{"formula": "Lu2C", "sg": "R-3m", "xc": "HISS", "Debye temperature (elastic) [K]": 285.0}
{"formula": "TiNiP", "sg": "P-6m2", "xc": "DFT-PBEsol", "Debye temperature (elastic) [K]": 551.5}
{"formula": "MgLa3O", "sg": "Pmmm", "xc": "DFT-r2SCAN", "Debye temperature (elastic) [K]": 232.1}
{"formula": "Al1 As1 B3 Sb3", "sg": "Pm, No. 6", "xc": "SevenNet-l3i5 (machine-learned potential)", "Debye temperature (elastic) [K]": 320.6}
{"formula": "CuAlW2O8", "sg": "C2/c", "xc": "PET-MAD-S 1.6 (machine-learned potential)", "Debye temperature (elastic) [K]": 435.6}
{"formula": "Ga1 Pd1 Ru1 Zr1", "sg": "I4̄m2, No. 119", "xc": "DFT-PBEsol", "Debye temperature (elastic) [K]": 345.2}
{"formula": "Si4 Ti3 Zr1", "sg": "Pm, No. 6", "xc": "DFT-PBEsol", "Debye temperature (elastic) [K]": 615.2}
{"formula": "Al3 Nb1 Ru4", "sg": "Pmmm, No. 47", "xc": "DFT-PBEsol", "Debye temperature (elastic) [K]": 495.3}
{"formula": "Ni2AuGa", "sg": "P4/mmm", "xc": "DFT-HSE06", "Debye temperature (elastic) [K]": 350.4}
{"formula": "In3 Sc1 Se6", "sg": "R3, No. 146", "xc": "DFT-PBEsol", "Debye temperature (elastic) [K]": 212.6}
{"formula": "SrMg2O3", "sg": "Immm", "xc": "DFT-r2SCAN", "Debye temperature (elastic) [K]": 617.5}
{"formula": "Al4 Ga1 N5", "sg": "I4/m, No. 87", "xc": "DFT-PBEsol", "Debye temperature (elastic) [K]": 1052}
{"formula": "KAgLa2Cd2F12", "sg": "P-6", "xc": "PET-MAD-S 1.6 (machine-learned potential)", "Debye temperature (elastic) [K]": 287.8}
{"formula": "Be1 Cu1 In1 Se3", "sg": "Cm, No. 8", "xc": "DFT-r2SCAN", "Debye temperature (elastic) [K]": 282.3}
{"formula": "AuGeP", "sg": "R3m", "xc": "DFT-PBEsol", "Debye temperature (elastic) [K]": 251.9}
{"formula": "Ge3 Ru4 V1", "sg": "I4/mmm, No. 139", "xc": "DFT-PBEsol", "Debye temperature (elastic) [K]": 423.2}
{"formula": "Ag₃As (trisilver arsenide)", "sg": "Pmmn, No. 59", "xc": "DFT-PBEsol", "Debye temperature (elastic) [K]": 202.4}
{"formula": "Ag1 Lu2 O1 P2", "sg": "C2/m, No. 12", "xc": "DFT-PBEsol", "Debye temperature (elastic) [K]": 277.6}
{"formula": "NiCu2Sn4", "sg": "C2/m", "xc": "DFT-HSE06", "Debye temperature (elastic) [K]": 281.1}
{"formula": "Ge1 Si1 W1 Zr2", "sg": "Pmc2₁, No. 26", "case": "2/2 superlattice", "xc": "PET-MAD-S 1.6 (machine-learned potential)", "Debye temperature (elastic) [K]": 439.5}
{"formula": "Ge1 In1 Ni1", "sg": "F4̄3m, No. 216", "xc": "DFT-PBEsol", "Debye temperature (elastic) [K]": 267.7}
{"formula": "B1 C1 Cr4", "sg": "P4/mbm, No. 127", "case": "2/2 superlattice", "xc": "DFT-PBEsol", "Debye temperature (elastic) [K]": 792.8}
{"formula": "Cd1 Hg5 Te6", "sg": "P31m, No. 157", "xc": "DFT-r2SCAN", "Debye temperature (elastic) [K]": 136.9}